Computed values

CoN (cobalt mononitride) [No. 216] by r2SCAN → convex hull distance ΔE<sub>hull</sub> 119 meV per atom, cohesion energy 4.65 eV per atom, DOS at the Fermi level 0.47 per eV per atom, Sommerfeld constant without mass enhancement 2.22 mJ/(mol K²), volumetric mass density 6.30 g/cm³
Mg<sub>3</sub>CoO<sub>4</sub> [No. 65] by r2SCAN+U → C<sub>v</sub>(50 K) 6.4 J/(mol K), C<sub>v</sub>(100 K) 40.0 J/(mol K), C<sub>v</sub>(200 K) 114.4 J/(mol K), C<sub>v</sub>(298 K) 151.2 J/(mol K), C<sub>v</sub>(600 K) 185.6 J/(mol K), C<sub>v</sub>(1000 K) 194.4 J/(mol K)
NbNi<sub>2</sub>TeSe<sub>2</sub> [No. 11] by r2SCAN+rVV10 → convex hull distance ΔE<sub>hull</sub> 39 meV per atom, cohesion energy 4.64 eV per atom, DOS at the Fermi level 0.37 per eV per atom, Sommerfeld constant without mass enhancement 5.22 mJ/(mol K²), volumetric mass density 6.69 g/cm³, formation energy per atom including spin-orbit coupling -0.553 eV per atom
Ca<sub>2</sub>CuGa<sub>3</sub> [No. 8] by r2SCAN → convex hull distance ΔE<sub>hull</sub> 0.0 meV per atom, cohesion energy 3.26 eV per atom, DOS at the Fermi level 0.48 per eV per atom, Sommerfeld constant without mass enhancement 6.78 mJ/(mol K²), volumetric mass density 4.83 g/cm³
SbTe<sub>3</sub> [No. 123] by r2SCAN+rVV10 → convex hull distance ΔE<sub>hull</sub> 124 meV per atom, cohesion energy 2.53 eV per atom, DOS at the Fermi level 0.57 per eV per atom, Sommerfeld constant without mass enhancement 5.36 mJ/(mol K²), volumetric mass density 6.69 g/cm³, formation energy per atom including spin-orbit coupling 0.042 eV per atom
Ba<sub>2</sub>Pd<sub>3</sub>As [No. 25] by r2SCAN → convex hull distance ΔE<sub>hull</sub> 96 meV per atom, cohesion energy 3.97 eV per atom, DOS at the Fermi level 0.45 per eV per atom, Sommerfeld constant without mass enhancement 6.36 mJ/(mol K²), volumetric mass density 7.06 g/cm³
CaZr2Zn3 [P4/mmm] by r2SCAN → convex hull distance ΔE<sub>hull</sub> 36 meV per atom, cohesion energy 3.24 eV per atom, DOS at the Fermi level 0.34 per eV per atom, Sommerfeld constant without mass enhancement 4.86 mJ/(mol K²), volumetric mass density 5.80 g/cm³
CuCd<sub>2</sub>GaSe<sub>4</sub> [No. 121] by r2SCAN+rVV10 → vibrational entropy at 50 K 53.6 J/(mol K), vibrational entropy at 100 K 129.6 J/(mol K), vibrational entropy at 200 K 243.2 J/(mol K), vibrational entropy at 298 K 317.6 J/(mol K), vibrational entropy at 600 K 453.6 J/(mol K), vibrational entropy at 1000 K 555.2 J/(mol K)
NdOs<sub>4</sub>P<sub>12</sub> [No. 204] by r2SCAN (remark: 4f levels left out) → convex hull distance ΔE<sub>hull</sub> 15 meV per atom, DOS at the Fermi level 0.28 per eV per atom, Sommerfeld constant without mass enhancement 11.1 mJ/(mol K²), volumetric mass density 7.98 g/cm³, formation energy per atom including spin-orbit coupling -0.674 eV per atom
Hf<sub>5</sub>Bi [No. 65] by r2SCAN → convex hull distance ΔE<sub>hull</sub> 51 meV per atom, cohesion energy 5.74 eV per atom, DOS at the Fermi level 1.12 per eV per atom, Sommerfeld constant without mass enhancement 15.84 mJ/(mol K²), volumetric mass density 13.53 g/cm³, formation energy per atom including spin-orbit coupling -0.035 eV per atom
non-crystalline Ta<sub>0.62</sub>La<sub>0.38</sub>O<sub>2.12</sub> by r2SCAN+rVV10 (remark: a learned potential made the glass) → vibrational entropy S<sub>vib</sub> at 300 K 2.66 k_B per atom, zero point energy E<sub>ZP</sub> 65.5 meV per atom
Fe<sub>2</sub>CoRuSb<sub>8</sub> [No. 10] by r2SCAN → convex hull distance ΔE<sub>hull</sub> 74 meV per atom, cohesion energy 3.44 eV per atom, DOS at the Fermi level 0.13 per eV per atom, Sommerfeld constant without mass enhancement 3.7 mJ/(mol K²), volumetric mass density 8.34 g/cm³, formation energy per atom including spin-orbit coupling -0.042 eV per atom
SrLaAl<sub>3</sub>O<sub>7</sub> [No. 35] by r2SCAN → C<sub>v</sub>(50 K) 34 J/(mol K), C<sub>v</sub>(100 K) 89 J/(mol K), C<sub>v</sub>(200 K) 167 J/(mol K), C<sub>v</sub>(298 K) 214 J/(mol K), C<sub>v</sub>(600 K) 270 J/(mol K), C<sub>v</sub>(1000 K) 288 J/(mol K)
HfNb<sub>2</sub>C<sub>3</sub> [No. 164] by PBEsol+DMFT → γ<sub>el</sub> 4.110 mJ/(mol K²)
Hf<sub>2</sub>Ti<sub>4</sub>In<sub>3</sub> [No. 12] by r2SCAN → convex hull distance ΔE<sub>hull</sub> 27 meV per atom, cohesion energy 4.49 eV per atom, DOS at the Fermi level 0.49 per eV per atom, Sommerfeld constant without mass enhancement 10.26 mJ/(mol K²), volumetric mass density 8.30 g/cm³, formation energy per atom including spin-orbit coupling -0.203 eV per atom
Mn<sub>14</sub>FeCo [No. 123] by PBEsol+DMFT → γ<sub>el</sub> 88.03 mJ/(mol K²)
TaAs<sub>2</sub> (tantalum diarsenide) [No. 12] by PET-OMAD-S (machine-learned potential) → wavenumber of the lowest-lying optical phonon at the Brillouin zone centre (negative if imaginary) 121.9 cm⁻¹, mean coefficient of linear thermal expansion at T = 300 K 6.800 ppm/°C, Grüneisen parameter at 300 K 1.234, isobaric heat capacity at 300 K 70.83 J/(mol K), standard entropy at 298.15 K 94.26 J/(mol K)
Cr2Se3 [C2/m] by r2SCAN → convex hull distance ΔE<sub>hull</sub> 54 meV per atom, cohesion energy 3.69 eV per atom, DOS at the Fermi level 0.37 per eV per atom, Sommerfeld constant without mass enhancement 4.40 mJ/(mol K²), volumetric mass density 5.66 g/cm³ [measured: density = 5.84 g/cm³ (M (monoclinic, I2/m), X-ray density); Cr2Se3 (phase not stated): cohesive energy = 3.47 eV per atom (heats of formation)]
Sc<sub>2</sub>PdCu<sub>2</sub> [No. 139] by r2SCAN, harmonic, at constant volume → isochoric heat capacity at 298 K from r2SCAN harmonic lattice dynamics 118.5 J/(mol K)
Ti<sub>3</sub>Cu [No. 225], keeping the Ti<sub>3</sub>Ir lattice by PBEsol+DMFT → γ<sub>el</sub> 23.908 mJ/(mol K²)
MoZr3Se6Te2 [P3m1], at 4.5 GPa by PBEsol+DMFT → γ<sub>el</sub> 6.38 mJ/(mol K²)
CoRhPt2 [P4mm] by r2SCAN → convex hull distance ΔE<sub>hull</sub> 52 meV per atom, cohesion energy 5.44 eV per atom, DOS at the Fermi level 0.84 per eV per atom, Sommerfeld constant without mass enhancement 7.92 mJ/(mol K²), volumetric mass density 16.37 g/cm³, formation energy per atom including spin-orbit coupling -0.056 eV per atom
Ag<sub>6</sub>TeF<sub>12</sub> [No. 148] by r2SCAN → convex hull distance ΔE<sub>hull</sub> 73 meV per atom, cohesion energy 3.05 eV per atom, DOS at the Fermi level 0.38 per eV per atom, Sommerfeld constant without mass enhancement 17.3 mJ/(mol K²), volumetric mass density 5.65 g/cm³, formation energy per atom including spin-orbit coupling -1.460 eV per atom
WC-type NbN [P-6m2], -1% biaxial strain in the (10-10) plane by PBEsol+DMFT → γ<sub>el</sub> 0.362 mJ/(mol K²) [measured: unstrained NbN (phase not stated): Sommerfeld coefficient = 2.6 mJ/(mol K²) (low-temperature specific heat)]